First-principles data

crystal  space group  system  functional  mean electron mass [electron masses]
Ba4ZrTiSn2O12  I4/mmm  +1% biaxial strain in the (100) plane  DFT-PBEsol  0.30